r²SCAN+rVV10 gives P6/mmm NbAu2(11-20) on P3121 Se(10-10) (remark: this method failed a lab check: work of separation) an interface separation energy of 2.14 J m-2.

r²SCAN+rVV10 gives I41/amd SrCu2O2(100) on P-3m1 HfS2(0001) an interface separation energy of 0.72 J m-2, a shortest nearest-neighbor distance across the interface of 2.19 Å and a dipole-induced potential shift at the interface of -1.40 eV.